[DFT (r2SCAN)] Pt4GaSb [P4/mmm, tetragonal]: V_zz at the Ga nucleus = -2.85 ×10²¹ V/m², electric field gradient asymmetry η at the gallium nucleus = 0.00, Ga quadrupolar coupling magnitude = 11.8 MHz, highest Ga NQR frequency = 5.89 MHz, V_zz at the Sb nucleus = -6.73 ×10²¹ V/m², electric field gradient asymmetry η at the antimony nucleus = 0.00
[DFT (r2SCAN)] Y(SeO3)F [P-1, triclinic]: V_zz at the Y nucleus = -1.67 ×10²¹ V/m², electric field gradient asymmetry η at the yttrium nucleus = 0.99, V_zz at the Se nucleus = -35.7 ×10²¹ V/m², electric field gradient asymmetry η at the selenium nucleus = 0.18, V_zz at the F nucleus = 3.52 ×10²¹ V/m², electric field gradient asymmetry η at the fluorine nucleus = 0.16
[DFT (r2SCAN)] YScCF2 [P3m1, trigonal]: V_zz at the Y nucleus = 3.08 ×10²¹ V/m², electric field gradient asymmetry η at the yttrium nucleus = 0.00, V_zz at the Sc nucleus = 1.68 ×10²¹ V/m², electric field gradient asymmetry η at the scandium nucleus = 0.00, Sc quadrupolar coupling magnitude = 8.96 MHz, highest Sc NQR frequency = 1.92 MHz
[r²SCAN+U] Sr2InPuO6 [P2_1/c, monoclinic]: V_zz at the Sr nucleus = -4.99 ×10²¹ V/m², electric field gradient asymmetry η at the strontium nucleus = 0.22, Sr quadrupolar coupling magnitude = 36.8 MHz, highest Sr NQR frequency = 6.10 MHz, V_zz at the In nucleus = -1.21 ×10²¹ V/m², electric field gradient asymmetry η at the indium nucleus = 0.99
[DFT (r2SCAN)] Pt2CuIn [P4/mmm, tetragonal]: V_zz at the Cu nucleus = -2.92 ×10²¹ V/m², electric field gradient asymmetry η at the copper nucleus = 0.00, Cu quadrupolar coupling magnitude = 15.5 MHz, highest Cu NQR frequency = 7.77 MHz, V_zz at the In nucleus = -3.58 ×10²¹ V/m², electric field gradient asymmetry η at the indium nucleus = 0.00
[DFT (r2SCAN)] Sc2HfAl3 [Imma, orthorhombic]: V_zz at the Hf nucleus = 7.02 ×10²¹ V/m², electric field gradient asymmetry η at the hafnium nucleus = 0.43, Hf quadrupolar coupling magnitude = 572 MHz, highest Hf NQR frequency = 120 MHz
[r²SCAN+rVV10] anti-K2NiF4-type K4OBr2: V_zz at the O nucleus = 1.14 ×10²¹ V/m², electric field gradient asymmetry η at the oxygen nucleus = 0.00, O quadrupolar coupling magnitude = 0.708 MHz, highest O NQR frequency = 0.212 MHz, V_zz at the Br nucleus = -2.07 ×10²¹ V/m², electric field gradient asymmetry η at the bromine nucleus = 0.00
[DFT (r2SCAN)] Sc2Rh5ZnB2 [P4/mbm]: V_zz at the Sc nucleus = -2.02 ×10²¹ V/m², electric field gradient asymmetry η at the scandium nucleus = 0.92, Sc quadrupolar coupling magnitude = 10.7 MHz, highest Sc NQR frequency = 2.09 MHz, V_zz at the Zn nucleus = 1.92 ×10²¹ V/m², electric field gradient asymmetry η at the zinc nucleus = 0.00
[r²SCAN+rVV10] Gd2TeS2 [P-3m1, trigonal]: V_zz at the S nucleus = -0.84 ×10²¹ V/m², electric field gradient asymmetry η at the sulfur nucleus = 0.03, S quadrupolar coupling magnitude = 1.42 MHz, highest S NQR frequency = 0.708 MHz
[DFT (r2SCAN)] YTi2In4 [I4/mmm, tetragonal]: V_zz at the In nucleus = -10.7 ×10²¹ V/m², electric field gradient asymmetry η at the indium nucleus = 0.12, In quadrupolar coupling magnitude = 200 MHz, highest In NQR frequency = 33.3 MHz
[r²SCAN+rVV10] ordered Sn3AsTe1.5S0.5 [C2/m, monoclinic]: V_zz at the As nucleus = -2.93 ×10²¹ V/m², electric field gradient asymmetry η at the arsenic nucleus = 0.56, As quadrupolar coupling magnitude = 22.1 MHz, highest As NQR frequency = 11.6 MHz, V_zz at the S nucleus = -1.90 ×10²¹ V/m², electric field gradient asymmetry η at the sulfur nucleus = 0.74
[r²SCAN+rVV10] Ba6Sb2PSe [P21/c]: V_zz at the Sb nucleus = -5.76 ×10²¹ V/m², electric field gradient asymmetry η at the antimony nucleus = 0.82, Sb quadrupolar coupling magnitude = 75.6 MHz, highest Sb NQR frequency = 20.6 MHz, V_zz at the P nucleus = 1.51 ×10²¹ V/m², electric field gradient asymmetry η at the phosphorus nucleus = 0.84
[DFT (r2SCAN)] Sc2Mn4Si3C3 [C2/c, monoclinic]: V_zz at the Sc nucleus = -1.03 ×10²¹ V/m², electric field gradient asymmetry η at the scandium nucleus = 0.17, Sc quadrupolar coupling magnitude = 5.46 MHz, highest Sc NQR frequency = 1.17 MHz
[DFT (r2SCAN)] ZrCo2SiC [Cmcm]: V_zz at the Zr nucleus = 4.44 ×10²¹ V/m², electric field gradient asymmetry η at the zirconium nucleus = 0.23, Zr quadrupolar coupling magnitude = 18.9 MHz, highest Zr NQR frequency = 5.61 MHz, V_zz at the Co nucleus = 3.64 ×10²¹ V/m², electric field gradient asymmetry η at the cobalt nucleus = 0.03
[DFT (r2SCAN)] Rb3NbF7 [Cm]: V_zz at the Nb nucleus = -18.2 ×10²¹ V/m², electric field gradient asymmetry η at the niobium nucleus = 0.12, Nb quadrupolar coupling magnitude = 141 MHz, highest Nb NQR frequency = 23.4 MHz
[r²SCAN+rVV10] C18H14Cl2N2Pt [C2/c, monoclinic]: V_zz at the N nucleus = -3.24 ×10²¹ V/m², electric field gradient asymmetry η at the nitrogen nucleus = 0.36, N quadrupolar coupling magnitude = 1.60 MHz, highest N NQR frequency = 1.34 MHz, V_zz at the Cl nucleus = 20.8 ×10²¹ V/m², electric field gradient asymmetry η at the chlorine nucleus = 0.12
[DFT (r2SCAN)] Ba2SrRhO6 [C2/m, monoclinic]: V_zz at the Ba nucleus = -3.93 ×10²¹ V/m², electric field gradient asymmetry η at the barium nucleus = 0.90, Ba quadrupolar coupling magnitude = 22.4 MHz, highest Ba NQR frequency = 12.6 MHz, V_zz at the Sr nucleus = -2.01 ×10²¹ V/m², electric field gradient asymmetry η at the strontium nucleus = 0.57
[DFT (r2SCAN)] Sr2Cu6Al3 [R-3c, rhombohedral]: V_zz at the Sr nucleus = 3.53 ×10²¹ V/m², electric field gradient asymmetry η at the strontium nucleus = 0.00, Sr quadrupolar coupling magnitude = 26.0 MHz, highest Sr NQR frequency = 4.34 MHz, V_zz at the Cu nucleus = 4.13 ×10²¹ V/m², electric field gradient asymmetry η at the copper nucleus = 0.60
[r²SCAN+U] Mn3OF8 [Cc, monoclinic]: V_zz at the O nucleus = -11.9 ×10²¹ V/m², electric field gradient asymmetry η at the oxygen nucleus = 0.83, O quadrupolar coupling magnitude = 7.34 MHz, highest O NQR frequency = 2.00 MHz
[DFT (r2SCAN)] Sc4SiPSe2 [P2/m]: V_zz at the Si nucleus = 0.32 ×10²¹ V/m², electric field gradient asymmetry η at the silicon nucleus = 0.58, V_zz at the P nucleus = 0.11 ×10²¹ V/m², electric field gradient asymmetry η at the phosphorus nucleus = 0.08
[r²SCAN+rVV10] RbAg4Br7 [Immm, orthorhombic]: V_zz at the Rb nucleus = -0.82 ×10²¹ V/m², electric field gradient asymmetry η at the rubidium nucleus = 0.24, Rb quadrupolar coupling magnitude = 2.63 MHz, highest Rb NQR frequency = 1.33 MHz
[r²SCAN+rVV10] TlMoO2F3 [Imma]: V_zz at the O nucleus = 5.30 ×10²¹ V/m², electric field gradient asymmetry η at the oxygen nucleus = 0.28, O quadrupolar coupling magnitude = 3.28 MHz, highest O NQR frequency = 0.969 MHz
[r²SCAN+rVV10] Rb4NaTl3Br8 [R-3m, rhombohedral]: V_zz at the Na nucleus = 0.086 ×10²¹ V/m², electric field gradient asymmetry η at the sodium nucleus = 0.00, Na quadrupolar coupling magnitude = 0.216 MHz, highest Na NQR frequency = 0.108 MHz, V_zz at the Tl nucleus = 2.37 ×10²¹ V/m², electric field gradient asymmetry η at the thallium nucleus = 0.85
[DFT (r2SCAN)] NbO(PO4) [Pna2_1, orthorhombic]: V_zz at the Nb nucleus = 3.01 ×10²¹ V/m², electric field gradient asymmetry η at the niobium nucleus = 0.57, Nb quadrupolar coupling magnitude = 23.3 MHz, highest Nb NQR frequency = 3.78 MHz, V_zz at the P nucleus = -0.78 ×10²¹ V/m², electric field gradient asymmetry η at the phosphorus nucleus = 0.92